First-principles data

| Formula | Symmetry | Theory | Strongest infrared line wavenumber [cm^-1] | Intensity of the strongest IR band [km/mol] | sum of IR intensities [km/mol] | Maximum polar LO phonon wavenumber [cm^-1] |
|---|---|---|---|---|---|---|
| SnSO4 | P-1 | r2SCAN+rVV10 and r2SCAN | 1139 | 1532 | 5582 | 1252 |
| W3Se2S4 | P3m1 | r2SCAN+rVV10 and r2SCAN | 253 | 30.4 | 47.6 | 435 |
| Ba8Bi4O17 | P1 | r2SCAN | 250 | 1776 | 23013 | 621 |
| CsMn(CN)3 | Fm-3m | r2SCAN+U and HSE06 | 2034 | 3844 | 11839 | 2111 |
| IrPS | P213 | r2SCAN | 406 | 272 | 978 | 475 |
| Sr2Bi2O5 | Pnma | r2SCAN | 522 | 1626 | 5554 | 668 |
| Ca2RuF8 | C2/m | r2SCAN and HSE06 | 650 | 615 | 3429 | 731 |
| PrBr3 | P63/m | r2SCAN+rVV10 and r2SCAN | 128 | 212 | 520 | 190 |
| ZnSe2O5 | C2/c | r2SCAN | 528 | 1548 | 4855 | 910 |
| olivine-type LiInSiO4 | - | r2SCAN | 800 | 819 | 4575 | 1070 |
| Sr4CaAu2O8 | I4/mmm | r2SCAN | 525 | 2746 | 7830 | 610 |
| ErZnAsO | P4/nmm | r2SCAN | 365 | 1340 | 2921 | 555 |